First-principles data

| Formula | Space group | Case | Theory | Result |
|---|---|---|---|---|
| monoclinic Rh2CoSe4 | C2/m | - | r²SCAN | density of states within about 0.2 eV of the Fermi energy 0.272 states/eV per atom; electron spin polarization in an energy window around E_F -27.55 %; max. atomic spin moment m_s 2.246 μ_B |
| HgGd | - | (110) thin film, ~13 Å thick | HSE | density of states within about 0.2 eV of the Fermi energy 0.541 states/eV per atom; electron spin polarization in an energy window around E_F 22.67 %; max. atomic spin moment m_s 7.475 μ_B |
| orthorhombic CuPtWNb | Pmm2 | at a pressure of 4 GPa | r²SCAN+D3(BJ)-ATM | density of states within about 0.2 eV of the Fermi energy 0.633 states/eV per atom; ⟨v_F⟩ 4.184 10⁵ m/s |
| orthorhombic SnRh | Pnma | - | TM | density of states within about 0.2 eV of the Fermi energy 0.426 states/eV per atom |
| monoclinic CuNi3Co4 | P2/m | uniaxial strain ∥ [010]: +2% | GGA-PBEsol | density of states within about 0.2 eV of the Fermi energy 1.102 states/eV per atom; electron spin polarization in an energy window around E_F -70.75 %; max. atomic spin moment m_s 1.686 μ_B; E_strain 3.937 meV/atom; stress along the uniaxial loading direction (positive for tension) 5.655 GPa |
| tetragonal AlZnCu4TiSc | P4/mmm | - | HISS | density of states within about 0.2 eV of the Fermi energy 0.248 states/eV per atom |
| ZrNi2Cu | I4/mmm | on the lattice of ZrPd2Cu | GGA-PBEsol | density of states within about 0.2 eV of the Fermi energy 0.463 states/eV per atom; ⟨v_F⟩ 4.075 10⁵ m/s; max. atomic spin moment m_s 0.000 μ_B |
| cubic GaCuIrMg | F-43m | - | revTPSS | density of states within about 0.2 eV of the Fermi energy 0.371 states/eV per atom; ⟨v_F⟩ 7.896 10⁵ m/s |
| Pt2CoIn | P4/mmm | on the lattice of Pt2AuIn | GGA-PBEsol | density of states within about 0.2 eV of the Fermi energy 1.281 states/eV per atom; ⟨v_F⟩ 1.964 10⁵ m/s; electron spin polarization in an energy window around E_F -80.71 %; max. atomic spin moment m_s 1.782 μ_B |
| orthorhombic Co2W2NbTa3 | Pmm2 | constrained to the Ta3NbW2Ru2 lattice | DFT-LDA | density of states within about 0.2 eV of the Fermi energy 0.983 states/eV per atom; max. atomic spin moment m_s 0.001 μ_B |
| NiB4 | R-3m | -2% biaxial strain in the (0001) plane | HSE | density of states within about 0.2 eV of the Fermi energy 0.093 states/eV per atom; E_strain 7.683 meV/atom; mean in-plane stress σ_∥ (positive = tensile) -8.713 GPa |
| tetragonal CuRuMg2 | P4/mmm | +1% (110) biaxial strain | GGA-PBEsol | density of states within about 0.2 eV of the Fermi energy 0.453 states/eV per atom; ⟨v_F⟩ 4.482 10⁵ m/s; E_strain 1.577 meV/atom; mean in-plane stress σ_∥ (positive = tensile) 1.771 GPa |
| rhombohedral AgSrBa2 | R3m | (11-20) surface plane, film 9.0 angstroms in thickness | HSE | density of states within about 0.2 eV of the Fermi energy 1.155 states/eV per atom |
| orthorhombic Pd2Re | Cmcm | constrained to the ReNi2 lattice | r²SCAN | density of states within about 0.2 eV of the Fermi energy 0.533 states/eV per atom |
| tetragonal Al2InTi3 | P4/mmm | (101) surface plane, film 8.4 angstroms in thickness | GGA-PBEsol | density of states within about 0.2 eV of the Fermi energy 1.154 states/eV per atom |
| tetragonal GaRhLa | P4/nmm | (100) surface plane, film 8.6 angstroms in thickness | HSE12s | density of states within about 0.2 eV of the Fermi energy 0.556 states/eV per atom |